DFT results

[GGA-PBEsol] Zn₅Mg₃O₈ (Pm, No. 6): volume of the conventional unit cell = 189.7 Å³, number of atoms in the cell = 16
[GGA-PBEsol] zinc germanium phosphide (Aem2, No. 39): volume of the conventional unit cell (Z = 8) = 635.3 Å³
[MACE-MPA-0 (machine-learned potential)] NiSr₃N₃ (Cmcm, No. 63): volume of the conventional unit cell (Z = 4) = 500.7 Å³
[GGA-PBEsol] SnGe4Si (Imm2): volume of the conventional unit cell = 290.0 Å³, number of atoms in the cell = 12
[PET-OMat-S (machine-learned potential)] AuAg (P4/mmm, No. 123): volume of the conventional unit cell (2 atoms) = 35.60 Å³
[r²SCAN] Hf3ZrN4 (Pm-3m): volume of the conventional unit cell = 93.01 Å³, number of formula units Z = 1, volume per atom = 11.63 Å³
[r²SCAN] thorium nitride chloride (P4/nmm, No. 129): volume of the conventional unit cell (6 atoms) = 117.2 Å³
[r²SCAN+rVV10] cesium nitrite (Cm, No. 8): volume of the conventional unit cell = 178.7 Å³, number of formula units Z = 2
[LDA] Pt2Ni2Pd (Cm): volume of the conventional unit cell (Z = 2) = 129.1 Å³
[LDA] hexagonal Laves phase Os₂Y: volume of the conventional unit cell = 206.5 Å³, number of atoms in the cell = 12
[r²SCAN] Tl₁₂Mn (Im3̄, No. 204): volume of the conventional unit cell = 755.4 Å³, number of atoms in the cell = 26
[PET-OMAD-S (machine-learned potential)] Al₂SiS (I4̄2d, No. 122): volume of the conventional unit cell = 344.2 Å³, number of formula units Z = 4
[SevenNet-l3i5 (machine-learned potential)] Zn₄CdMgO₆ (P3, No. 143): volume of the conventional unit cell = 156.6 Å³, number of formula units Z = 1
[r²SCAN] GaNb₂Ti (P4/mmm, No. 123): volume of the conventional unit cell (4 atoms) = 67.08 Å³
[GGA-PBEsol] Fe₂RuIrSr₂Ge₄ (C222, No. 21): volume of the conventional unit cell = 359.7 Å³, number of atoms in the cell = 20
[vdW-DF3-opt1] Al₃InN₂As₂ (P3m1, No. 156): volume of the conventional unit cell = 140.8 Å³, number of formula units Z = 1, volume per atom = 17.60 Å³
[PET-OMAD-S (machine-learned potential)] hexagonal silver oxide: volume of the conventional unit cell (Z = 1) = 41.02 Å³
[HSE] LiZn2GaO4 (Pmn21): volume of the conventional unit cell = 182.1 Å³, number of formula units Z = 2
[GGA-PBE] NbSi₃C₂Ge₂ (P3m1, No. 156): volume of the conventional unit cell (8 atoms) = 116.3 Å³
[r²SCAN] Y4GaGe3 (Pmm2): volume of the conventional unit cell = 183.8 Å³, number of formula units Z = 1
[PET-OMat-S (machine-learned potential)] PbMgLi₂Ge₂ (R3m, No. 160): volume of the conventional unit cell (hexagonal axes) = 404.0 Å³, number of atoms in the cell = 18, volume per atom = 22.45 Å³
[revPBE+D3] rutile zinc fluoride (P4₂/mnm, No. 136): volume of the conventional unit cell (6 atoms) = 72.90 Å³, volume per atom = 12.15 Å³
[PBE+D3(BJ)] Al₃InP₄ (I4̄2m, No. 121): volume of the conventional unit cell = 342.3 Å³, number of atoms in the cell = 16
[GGA-PBEsol] Ni₅Pt (P4/mmm, No. 123): volume of the conventional unit cell = 67.83 Å³, number of formula units Z = 1, volume per atom = 11.31 Å³
[GGA-PBE] Mg₅B₁₄ (P6/mmm, No. 191): volume of the conventional unit cell (19 atoms) = 169.5 Å³
[GGA-PBE] monoclinic yttrium niobate: volume of the conventional unit cell (24 atoms) = 301.8 Å³
[PET-MAD-S 1.6 (machine-learned potential)] Sc₄SbP₂S (Cmmm, No. 65): volume of the conventional unit cell = 321.9 Å³, number of atoms in the cell = 16, volume per atom = 20.12 Å³
[r²SCAN] Rh4Pt5Zn (P4/mmm): volume of the conventional unit cell = 144.8 Å³, number of formula units Z = 1
[r²SCAN+rVV10] Ca₂GeSe₄ (Pnma, No. 62): volume of the conventional unit cell (Z = 4) = 799.4 Å³
[r²SCAN+rVV10] scandium tantalate (Pnc2, No. 30): volume of the conventional unit cell (12 atoms) = 138.6 Å³
[r²SCAN+rVV10] Sn₃CuCa (Cmmm, No. 65): volume of the conventional unit cell = 491.6 Å³, number of atoms in the cell = 20
[r²SCAN] β-titanium: volume of the conventional unit cell (2 atoms) = 34.35 Å³